Calculated properties

Task: estimate the r²SCAN result for Ag₃Mg₂PtO₆ [C2/m].
Answer: phonon entropy at 50 K 25 J/(mol K), phonon entropy at 100 K 76 J/(mol K), phonon entropy at 200 K 174 J/(mol K), phonon entropy at 298 K 258 J/(mol K), phonon entropy at 600 K 439 J/(mol K) and phonon entropy at 1000 K 586 J/(mol K)

Q: What does r²SCAN give for Ca2GaTaO6 [P21/c]?
A: The phonon entropy at 50 K is 9 J/(mol K), the phonon entropy at 100 K is 42 J/(mol K), the phonon entropy at 200 K is 123 J/(mol K), the phonon entropy at 298 K is 194 J/(mol K), the phonon entropy at 600 K is 345 J/(mol K) and the phonon entropy at 1000 K is 467 J/(mol K).

Q: What does r²SCAN give for NaAl(AsO₄)F [C2/c]?
A: The phonon entropy at 50 K is 5.6 J/(mol K), the phonon entropy at 100 K is 27.2 J/(mol K), the phonon entropy at 200 K is 83.2 J/(mol K), the phonon entropy at 298 K is 134.4 J/(mol K), the phonon entropy at 600 K is 248.8 J/(mol K) and the phonon entropy at 1000 K is 344.8 J/(mol K).

Q: What does r2SCAN+rVV10 give for Cs2Cu2TiSe4 [P42/mcm]?
A: The phonon entropy at 50 K is 62.1 J/(mol K), the phonon entropy at 100 K is 154.8 J/(mol K), the phonon entropy at 200 K is 282.6 J/(mol K), the phonon entropy at 298 K is 366.3 J/(mol K), the phonon entropy at 600 K is 519.3 J/(mol K) and the phonon entropy at 1000 K is 632.7 J/(mol K).